First-principles data

According to HSE06, BaCu2SiTe3Se (Cm) has a cell volume of 460.7 Å³, a number of atoms in the cell of 16 and a volume per atom of 28.79 Å³. According to HSE06, RbK3I4 (Cmmm, #65) has a unit cell volume of 754.5 Å³ and a number of formula units Z of 2. At the HSE06 level, SrLaMnSbO6 (Pc) shows a cell volume V (Z = 2) of 264.0 Å³. According to PET-MAD-S 1.6+D3(BJ) (machine-learned potential), Ba2SSe (P4/mmm) has a unit cell volume (4 atoms) of 137.1 Å³. According to MACE-MPA-0 (machine-learned potential), Zr4Pt4SnGeSi2 (Pm) has a unit cell volume of 239.9 Å³ and a number of formula units Z of 1. According to GFN1-xTB (tight binding), ordered Sn0.2Si0.8 (C2/m, #12) has a unit cell volume of 417.9 Å³ and a number of atoms in the cell of 20. According to PET-OMat-S+D3(BJ) (machine-learned potential), SrZnGeS4 (I-4, #82) has a volume of the conventional unit cell (14 atoms) of 324.7 Å³ and a volume per atom of 23.19 Å³. According to r2SCAN+rVV10, Cd3GaSb3 (P21/c, #14) has a volume of the unit cell of 824.0 Å³ and a number of formula units Z of 4. According to r2SCAN+SOC, Ba8PdPtP2 (C2/m, #12) has a volume of the conventional unit cell of 1178 Å³, a number of atoms in the cell of 24 and a volume per atom of 49.06 Å³. According to r²SCAN, SrMg2Sn2 (I4/mmm) has a cell volume of 281.6 Å³ and a number of formula units Z of 2. At the LDA level, Hf3S4Te2 (P-3m1, #164) shows a cell volume V of 206.7 Å³ and a number of formula units Z of 1. At the r2SCAN+rVV10 level, H4CoO2F2 (C2/m) shows a unit cell volume of 143.3 Å³ and a number of atoms in the cell of 18. According to MACE-MPA-0 (machine-learned potential), AcOBr (P4/nmm) has a volume of the unit cell (6 atoms) of 139.5 Å³. According to r2SCAN+rVV10, KAgS (Pnma, #62) has a unit cell volume (Z = 4) of 365.6 Å³. At the r²SCAN level, ordered Hg0.75Cd0.25Sb (P21, #4) shows a volume of the unit cell of 478.2 Å³, a number of atoms in the cell of 16 and a volume per atom of 29.89 Å³. At the r2SCAN+SOC level, PbGeSi6 (Cm) shows a cell volume of 358.7 Å³ and a number of atoms in the cell of 16. At the PBE level, CaCuOS (Pmmm, #47) shows a unit-cell volume (Z = 1) of 67.13 Å³. At the PBEsol level, Ga4NP2Bi (Pmm2) shows a cell volume V of 160.3 Å³, a number of atoms in the cell of 8 and a volume per atom of 20.03 Å³. According to r²SCAN, MgZn4SSe4 (R3m, #160) has a conventional cell volume (hexagonal axes) of 682.3 Å³ and a number of formula units Z of 3. At the r²SCAN level, ScPt2Si (P63/mmc, #194) shows a unit cell volume of 131.0 Å³ and a number of atoms in the cell of 8. According to HSE06, ZnIn2PbAs4 (I-42m, #121) has a cell volume (Z = 2) of 442.8 Å³. According to r2SCAN+U, RbCu2SnF8 (P-1) has a unit cell volume of 187.2 Å³ and a number of formula units Z of 1. According to r2SCAN+rVV10, vanadium arsenide (I41md, #109) has a unit cell volume of 119.0 Å³ and a number of atoms in the cell of 8. At the r²SCAN level, MgAlIrS4 (Imma, #74) shows a unit cell volume of 521.9 Å³ and a number of atoms in the cell of 28.